[r²SCAN+U] Cr2Li3O5 (C2, No. 5) (remark: the magnetic order is undecided): magnetic moment = 5.0 μB/formula unit
[r²SCAN] MoTc2 (P6_3/mmc, No. 194): net moment = 0.00 μB/formula unit
[GGA-PBEsol] CoMn2Sb (F-43m, No. 216) (remark: other calculations of this phase find no net moment): total magnetic moment = 4.00 μB per formula unit
[PW91] fct FePt: net moment per formula unit = 3.37 μB
[r²SCAN] rocksalt thorium nitride: total moment μ_tot = 0.00 μB per formula unit
[r²SCAN+rVV10] Au3CsK2Sb2 (R-3m, No. 166): net moment per formula unit = 0.00 μB
[r²SCAN] Al6Fe6Y (Immm, No. 71): net magnetic moment per f.u. = 12.27 μB
[r²SCAN] Al4N3Ti6 (R-3m, No. 166): magnetic moment = 0.00 μB/formula unit
[r²SCAN] Cu2HgS2SiTe2 (C2, No. 5): total magnetic moment = 0.00 μB per formula unit
[r²SCAN+U+rVV10] triclinic nickel(II) metavanadate (remark: the magnetic order is undecided): total spin moment = 2.00 μB/formula unit
[r²SCAN] As4CoNb11Te12 (Pm, No. 6) (remark: the magnetic order is undecided): total spin moment = 2.11 μB per formula unit
[r²SCAN] Co2Y (I4_1/amd, No. 141): net moment per formula unit = 2.22 μB
[GGA-PBEsol] CoPt3Cu3 (R3m) (remark: another spin order may be lower): net magnetic moment = 1.65 μB per formula unit
[r²SCAN+U] CeLa2NiO6 (P4/mmm, No. 123): net moment per formula unit = 0.00 μB
[r²SCAN+rVV10] K3VSe4 (Pnma): total magnetic moment per formula unit = 0.00 μB
[HSE06] CeCu3Gd11O24Sr (P-1, No. 2) (remark: the magnetic order is undecided): total magnetic moment per formula unit = 7.00 μB
[r²SCANh] As32CGa16Mg8Si7 (I-42m, No. 121): total spin moment = 0.00 μB per formula unit
[GGA-PBEsol] clinopyroxene CaFeO6Si2 (remark: other calculations of this phase find no net moment): magnetic moment = 4.0 μB/formula unit
[rSCAN] FeO3Sc (P4mm, No. 99): magnetic moment = 0.00 μB/formula unit
[GGA-PBE] zirconium monosilicide (Fm-3m, No. 225): net magnetic moment per f.u. = 0.00 μB
[r²SCAN+U] CuF4Rb2 (Cmce, No. 64): magnetic moment per formula unit = 1.00 μB
[GGA-PBEsol] MgMnP (P4/nmm, No. 129) (remark: other calculations of this phase find no net moment): total magnetic moment = 1.62 μB per formula unit
[r²SCAN] Pt3RhO5 (P2/m): net magnetic moment = 0.04 μB/formula unit
[GGA-PBEsol] BeF4Sn (Pmn2_1, No. 31): magnetic moment = 0.00 μB per formula unit
[r²SCAN+U] Co3Fe6Ge3O16 (Cm, No. 8): magnetic moment = 0.00 μB/formula unit
[r²SCAN+rVV10] FeLiS2 (P1, No. 1): total magnetic moment per formula unit = 0.00 μB
[r²SCAN] Cu4Li7Si4 (P-43m, No. 215): net magnetic moment = 0.00 μB/formula unit
[PBEsol+U] CsMo2O8V (P-3m1, No. 164) (remark: other calculations of this phase find no net moment): magnetic moment per formula unit = 2.00 μB
[GGA-PBE] manganese monoselenide (P-6m2, No. 187): magnetic moment per formula unit = 0.00 μB
[GGA-PBEsol] Mn4Nb3Sb4Zr (P-43m, No. 215): magnetic moment = 4.96 μB/formula unit
[r²SCAN] GaHf3O (Cmcm, No. 63): net moment = 0.00 μB/formula unit
[HSE06] BaO6Re2Sr (Fm-3m, No. 225): total magnetic moment = 0.00 μB/formula unit